MnCo2Ge in P4/mmm, Si substituting for Ge, 25% Si; HSEsol (remark: doubtful: the cells may differ in a second way, such as a distortion that only some of them made, so their differences needn't come from the stated change); net spin moment of the cell 22.76 μB; largest spin moment on one atom 3.592 μB
RbSbS2 in P-1, As substituting for S (site 4 of 4), 1 in 16; vdW-DF2; net spin moment of the cell 1.003 μB
SrNi₂F₆ in P3̄1m, Ni-site Fe, 1 in 6; LDA+U; net spin moment of the cell 14 μB; largest spin moment on one atom 3.685 μB
bismuth niobate (BiNbO₄) in P1̄, Bi-site Sr (6-fold site), 25% Sr; BLYP; net spin moment of the cell 0.943 μB; largest spin moment on one atom 0.140 μB
ordered SrZr₀.₅Ti₀.₅O₃ in C2/m, neutral Zr vacancy defect, 40-atom cell; vdW-DF-cx (remark: doubtful: the moment doesn't fit the electron count, so bands are partly filled on this k-mesh); net spin moment of the cell 3.893 μB; largest spin moment on one atom 0.609 μB
FeSbSe in P21/c, Co substituting for Fe, 1 in 12; optPBE-vdW; net spin moment of the cell 0.997 μB; largest spin moment on one atom 0.733 μB
SrZn₂F₆ in C2/m, neutral Zn vacancy defect, 36-atom cell; RS-DDH (remark: doubtful); net spin moment of the cell 2 μB
CaTi2O4-type magnesium aluminate, Al-site Ti, 1 in 12; r2SCAN+D3(BJ)-ATM; net spin moment of the cell 1 μB; largest spin moment on one atom 0.700 μB